First-principles data

According to r²SCAN, Sc3GaN [Pm-3m] has a unit cell volume of 83.40 Å³ and a number of formula units Z of 1.

At the r²SCAN level, hexagonal In2Sb(PO4)3 [P63] shows a conventional cell volume of 487.4 Å³ and a number of formula units Z of 2.

At the GGA-PBEsol level, XA-type Fe2CoSi shows a cell volume of 169.3 Å³ and a number of atoms in the cell of 16.

According to r²SCAN+rVV10, orthorhombic BiCu3O4 [Pmmn] has a conventional cell volume (16 atoms) of 203.7 Å³.

According to PET-OMat-S+D3(BJ) (machine-learned potential), Al2SeS [P-6m2] has a volume of the unit cell of 183.3 Å³ and a number of formula units Z of 2.

According to GGA-PBEsol, zinc-blende GaN [F-43m] has a unit cell volume of 91.04 Å³ and a number of atoms in the cell of 8.

At the r²SCAN level, orthorhombic Ca8In2Al [Immm] shows a cell volume of 716.3 Å³, a number of atoms in the cell of 22 and a volume per atom of 32.56 Å³.

According to PBE+D3(BJ), monoclinic TaNb3S8 [P2/m] has a volume of the unit cell (12 atoms) of 227.6 Å³.